r2SCAN meta-GGA gives monoclinic Ni2VSe4 in C2/m a cell volume of 251.4 Å³, a number of formula units Z of 2 and a volume per atom of 17.96 Å³.

r2SCAN meta-GGA predicts that tetragonal Sr2CuAu4Ge3 in P-4m2 has a cell volume (Z = 1) of 210.0 Å³.

r2SCAN meta-GGA gives NbCoP in Pnma a cell volume of 151.1 Å³ and a number of atoms in the cell of 12.

r2SCAN meta-GGA gives BaAcCu4 in C2/m a cell volume of 564.0 Å³, a number of atoms in the cell of 24 and a volume per atom of 23.50 Å³.